Computed values

With r2SCAN+rVV10, we obtain for LaMnInSe3 [P21/m] an electron band mass of 2.20 m_e.
With PET-OMat-S (machine-learned potential), we obtain for Sc2ZnAl3 [R-3m] (+0.75% biaxial strain in the (0001) plane) a lowest optical phonon frequency at Γ (imaginary shown as negative) of 110.9 1/cm.
Calculations on MnPd5S [P4/mmm] with DFT-HSE06 (remark: without scattering by electrons or spins, k-mesh untested; metallic, and in good metals electrons carry most of the heat; the lattice part leaves out scattering by electrons, so may be too high) yield an a-axis lattice thermal conductivity at 300 K (BTE, HSE06) of 4.60 W/m-K, a κ_ph,b (300 K, HSE06 BTE) of 4.60 W/m-K, a κ_L along c at 300 K (HSE06, phonon BTE) of 1.71 W/m-K, an isotropic average of κ_l at 300 K in the absence of isotopic disorder (HSE06 Boltzmann transport calculation) of 3.67 W/m-K and a lattice contribution to the thermal conductivity at 300 K, maximum over all directions (Boltzmann transport, HSE06) of 4.60 W/m-K.
With r2SCAN+U, we obtain for BiMoF6 [R-3] a density of states effective mass for electrons of 1.3 m_e, a 300 K effective density of conduction-band states N_C of 3.6e+19 per cm³, a gap to the next-higher conduction band in the same spin channel of 0.56 eV, a separation between E_c↑ and E_c↓ of 0.22 eV, a m_h of 3.5 m_e and a density of states effective mass of holes of 4.6 m_e.
Calculations on C19H12ClN5O2S [P-1] with r2SCAN+rVV10 yield a mean C Bader volume of 9.4 Å^3, a mean H Bader volume of 6.0 Å^3, a mean O Bader volume of 13.9 Å^3, a mean N Bader volume of 15.2 Å^3, a mean S Bader volume of 23.6 Å^3 and a mean Cl Bader volume of 30.0 Å^3.
With r2SCAN+rVV10, we obtain for CeBiOS2 [P4/nmm] (at 300 K) (remark: metallic, and in good metals electrons carry most of the heat; the lattice part leaves out scattering by electrons, so may be too high) a lattice thermal conductivity along the a axis within a single 100 nm grain of 4.0 W/m-K, a lattice thermal conductivity along the b axis within a single 100 nm grain of 4.0 W/m-K and a grain-interior phonon thermal conductivity parallel to c at 100 nm grain size of 0.54 W/m-K.
Calculations on La3ZnRhS7 [P63] with DFT-r2SCAN yield a r2SCAN-BTE κ_l ∥ a at 300 K of 1.20 W/m-K, a phonon thermal conductivity along b at 300 K from r²SCAN Boltzmann transport calculations of 1.20 W/m-K, a c-axis phonon thermal conductivity κ_ph at T = 300 K (Boltzmann transport equation, r²SCAN meta-GGA) of 3.45 W/m-K, a mean free path above which phonons carry half of the heat at 300 K (Boltzmann transport, r²SCAN) of 32.1 nm, an average lattice thermal conductivity κ_L at 300 K without isotope scattering (Boltzmann transport equation, r2SCAN) of 1.97 W/m-K and a four-phonon contribution to the total scattering rate of heat-carrying phonons at 300 K (BTE, r2SCAN) of 4.8 %.
With DFT-r2SCAN, we obtain for Sc3Pt2Zn3 [P-62m] a wavelength of the reflectance dip of 620 nm and a reflectance at the dip of 55 %.